First-principles data

pyrochlore gadolinium ruthenate, gap: own, wavelength: 365, period: 100, width: 30, height: 150 by r2SCAN with the gap of VASP's r2SCAN, with independent particles → refractive index n of the film at 365 nm 2.65, k (film, λ = 365 nm) 1.06